r2SCAN meta-GGA predicts that MgPt7 (space group Fm-3m, #225) has a unit cell volume (Z = 4) of 487.0 Å³ and a volume per atom of 15.22 Å³.
PBE+D3 gives LiC (space group Immm) a unit cell volume of 92.56 Å³ and a number of formula units Z of 4.
WC gives trigonal caesium antimony bromide (space group P-3m1, #164) a unit cell volume (14 atoms) of 510.9 Å³ and a volume per atom of 36.49 Å³.
SOGGA gives WSiO4 (space group I4_1md, #109) a unit cell volume (Z = 4) of 225.2 Å³ and a volume per atom of 9.382 Å³.
PBE+D3 predicts that cubic zinc(II) sulfide has a unit cell volume of 155.4 Å³ and a number of atoms in the cell of 8.
r2SCAN meta-GGA gives Ti6N7 (space group Cm) a unit cell volume of 1563 Å³ and a number of formula units Z of 12.
HSE06 hybrid DFT predicts that SiO2 (silicon(IV) oxide) (space group P6_322, #182) has a unit cell volume (Z = 4) of 192.0 Å³.
PBE0 gives Ba3WO6 (tribarium tungstate) (space group C2/m, #12) a unit cell volume of 337.2 Å³ and a number of atoms in the cell of 20.
PET-OMat-S (machine-learned potential) predicts that Mn2Co2N (space group Cmmm) has a unit cell volume (Z = 2) of 102.3 Å³.
PET-OMAD-S (machine-learned potential) predicts that CaSbN (space group P21/m) has a unit cell volume of 120.7 Å³ and a number of atoms in the cell of 6.
r2SCAN meta-GGA gives RhGe (space group Pm-3m) a unit cell volume of 28.58 Å³ and a number of formula units Z of 1.
revPBE+D3(BJ)+U gives LiCuInGaO4 (space group P3m1, #156) a unit cell volume of 99.06 Å³ and a number of atoms in the cell of 8.
DFT (PBEsol) predicts that m-hafnium dioxide has a unit cell volume (12 atoms) of 135.4 Å³.
r2SCAN+rVV10 predicts that MoSeS (molybdenum sulfoselenide) (space group P-3m1, #164) has a unit cell volume (12 atoms) of 232.1 Å³.
r2SCAN meta-GGA gives Ba4Ga3Si (space group Pmm2) a unit cell volume (Z = 1) of 278.7 Å³.
r2SCAN meta-GGA gives Ca2LuNbO6 (space group P2_1/c, #14) a unit cell volume of 255.6 Å³, a number of atoms in the cell of 20 and a volume per atom of 12.78 Å³.
r2SCAN meta-GGA predicts that ordered LiIn2BiSe0.5S1.5 (space group C2, #5) has a unit cell volume of 671.9 Å³, a number of atoms in the cell of 24 and a volume per atom of 27.99 Å³.
r2SCAN+rVV10 predicts that BaTbAgS3 (space group C2/m, #12) has a unit cell volume (Z = 4) of 587.8 Å³.
r2SCAN meta-GGA gives CsSmCdTe3 (space group Cmcm, #63) a unit cell volume (24 atoms) of 942.2 Å³ and a volume per atom of 39.26 Å³.
r2SCAN meta-GGA predicts that Sc4HfTiIn6 (space group I4/mmm) has a unit cell volume (24 atoms) of 517.8 Å³.
r2SCAN meta-GGA predicts that Na2FeAlMo2O10 (space group P-6m2) has a unit cell volume (64 atoms) of 838.4 Å³.
r2SCANh gives InGa2N3 (space group Cc, #9) a unit cell volume (48 atoms) of 601.4 Å³.
DFT (PBEsol) predicts that NbMoPd4 (space group Pmmm, #47) has a unit cell volume (Z = 1) of 89.35 Å³.
PET-OMAD-S+D3(BJ) (machine-learned potential) predicts that Li2Bi2SeS (space group Pm, #6) has a unit cell volume of 136.5 Å³ and a number of formula units Z of 1.
MS2 predicts that CoNi3Si8 (space group Cmmm, #65) has a unit cell volume (24 atoms) of 306.4 Å³.
DFT (PBE) predicts that FeTa2O6 (ferrous tantalate) (space group Fddd, #70) has a unit cell volume of 933.8 Å³ and a number of atoms in the cell of 72.
r2SCAN meta-GGA predicts that Ta6MnFe17Ga8 (space group I4mm, #107) has a unit cell volume of 838.4 Å³, a number of formula units Z of 2 and a volume per atom of 13.10 Å³.
CHGNet 0.3.0 (machine-learned potential) gives IrCoAl2 (space group P4/mmm, #123) a unit cell volume (Z = 1) of 50.91 Å³ and a volume per atom of 12.73 Å³.
MACE-MPA-0 (machine-learned potential) gives CoAu5In2 (space group Pmm2, #25) a unit cell volume (8 atoms) of 144.2 Å³.
PET-OMat-S (machine-learned potential) predicts that C15 Laves phase BaPd2 (space group Fd-3m) has a unit cell volume of 536.1 Å³ and a number of atoms in the cell of 24.
LAK gives LiScSe2 (space group R-3m, #166) a unit cell volume (hexagonal axes, Z = 3) of 256.7 Å³ and a volume per atom of 21.39 Å³.
r2SCAN+rVV10 predicts that KAgTe (space group P4/nmm) has a unit cell volume of 178.4 Å³, a number of atoms in the cell of 6 and a volume per atom of 29.73 Å³.